Calculated properties

## As$_{4}$K$_{2}$Zn$_{5}$ in No. 63
r2SCAN meta-GGA results
total spin moment: 0.00 μB/formula unit

## Cu$_{2}$O$_{11}$Ti$_{5}$ in No. 2
r²SCANh results
total spin moment: 0.00 μB/formula unit

## Li$_{4}$O$_{16}$Ti$_{5}$V$_{3}$ in No. 8
r²SCAN+U results
total spin moment: 0.00 μB/formula unit

## F$_{3}$KPb in No. 148
PBE0 results
total spin moment: 0.00 μB/formula unit

## ε-FeHO$_{2}$
r2SCAN meta-GGA results
remark: other calculations of this phase find no net moment
total spin moment: 5.0 μB/formula unit

## Y2CoMoO6 in R-3
r²SCAN-L results
remark: not the ground state
total spin moment: 3.0 μB/formula unit

## Au$_{3}$BrSe in No. 160
r²SCAN+D4 results
total spin moment: 0.00 μB/formula unit

## BrCl$_{6}$ in No. 177
r²SCAN+rVV10 results
total spin moment: 0.00 μB/formula unit